DFT results

Formula & Space group & Theory & Remark & Result \\
\hline
FePt4Ni2Pd & Pm & DFT-r2SCAN & another spin order may be lower & magnetic moment per formula unit 6.60 μB \\
Ba4Fe & Pm-3m & DFT-PBEsol & another spin order may be lower & total spin moment per formula unit 1.86 μB \\
trüstedtite (trinickel tetraselenide) & - & DFT-r2SCAN & - & magnetic moment per formula unit 0.43 μB \\
Br1 S1 Y1 & No. 59 & optB86b-vdW & - & total spin moment 0.00 μB per formula unit \\